DFT results

Compound	Symmetry	System	Method	Result
Zr2Sb2S7	Imm2	-	r2SCAN+rVV10	energy above hull 88 meV/atom; cohesive energy 4.59 eV/atom; density 3.83 g/cm³; formation energy with spin-orbit coupling -1.033 eV/atom
Ca3In2As4	Pnnm	at 300 K	r2SCAN+rVV10	frequency below which heat is carried in 100 nm grains (50%) 54 cm-1; frequency below which heat is carried in 100 nm grains (90%) 174 cm-1
Ti3P-type Ta3Si	-	(101) surface plane	r²SCAN	surface energy 2.85 J/m2
CoNiCu2	P-6m2	-	WC	density of states within about 0.2 eV of the Fermi level 0.935 states/eV per atom; spin polarisation near the Fermi level -45.79 %; largest spin moment on one atom 1.592 μB